Calculated properties

Q: What does r2SCAN with HSE06's shift give for amorphous In59Si22Sn19 oxide (remark: a learned potential made the glass)?
A: The n at 633 nm is 1.972.

Task: estimate the r2SCAN with HSE06's shift result for amorphous Si-N (39 at.% N, balance Si, 2.563 g/cc) (remark: a learned potential made the glass; this method failed a lab check: refractive index).
Answer: n at 633 nm 3.028

Task: estimate the r2SCAN with HSE06's shift result for amorphous In0.63Sn0.32Mg0.05O1.64 (remark: a learned potential made the glass).
Answer: n at 633 nm 2.098

Q: What does r2SCAN with HSE06's shift give for amorphous BNH (atomic ratio B:N:H = 37:32:31, 2.405 g/cc) (remark: a learned potential made the glass; this method failed a lab check: refractive index)?
A: The n at 633 nm is 2.222.

Q: What does r2SCAN with HSE06's shift give for amorphous In0.68Sn0.23Si0.09O1.66 (remark: a learned potential made the glass)?
A: The n at 633 nm is 2.059.

Q: What does r2SCAN with HSE06's shift give for amorphous Si0.75H0.16O0.09 (2.196 g/cc) (remark: a learned potential made the glass; this method failed a lab check: refractive index)?
A: The n at 633 nm is 3.602.

Q: What does r2SCAN with HSE06's shift give for amorphous SiH (atomic ratio Si:H = 73:27, 1.914 g/cc) (remark: a learned potential made the glass; this method failed a lab check: refractive index)?
A: The n at 633 nm is 3.382.

Q: What does r2SCAN with HSE06's shift give for amorphous SiNH (atomic ratio Si:N:H = 83:7:10, 2.344 g/cc) (remark: a learned potential made the glass; this method failed a lab check: refractive index)?
A: The n at 633 nm is 3.992.

Task: estimate the r2SCAN with HSE06's shift result for amorphous Si0.56C0.31H0.07O0.06 (2.171 g/cc) (remark: a learned potential made the glass; this method failed a lab check: refractive index).
Answer: n at 633 nm 2.867

Task: estimate the r2SCAN with HSE06's shift result for amorphous Zn79In11W10 oxide (remark: a learned potential made the glass).
Answer: n at 633 nm 2.087

Task: estimate the r2SCAN with HSE06's shift result for amorphous Si42N35H23 at 2.465 g/cm³ (remark: a learned potential made the glass; this method failed a lab check: refractive index).
Answer: n at 633 nm 2.395

Task: estimate the r2SCAN with HSE06's shift result for amorphous SiBNH (atomic ratio Si:B:N:H = 29:47:16:8, 2.179 g/cc) (remark: a learned potential made the glass; this method failed a lab check: refractive index).
Answer: n at 633 nm 3.003